First-principles data

When ScTlSnBr6 (space group P312) (+0.75% uniaxial strain along [1-100]) is calculated with r2SCAN meta-GGA, the mean electronic relative permittivity is 4.139 and the long-wavelength refractive index (mean over directions) is 2.034.

When Cu5Ga (space group P-62m) is calculated with r2SCAN meta-GGA, the mean Bader charge (Cu) is -0.05 e and the mean Bader charge (Ga) is 0.25 e.

We ran r2SCAN meta-GGA on As substituting for P in Mo3P (space group C2) (1 in 8) and found that its density of states within about 0.4 eV of the Fermi level is 0.674 states/eV per atom.

We ran r2SCAN meta-GGA on Al3Au9Sr (space group C2/m, no. 12) and found that its states at the Fermi level per eV per atom of its element (Sr 4d) is 0.35, its states at the Fermi level per eV per atom of its element (Au 5d) is 0.080 and its states at the Fermi level per eV per atom of its element (Al 3p) is 0.37.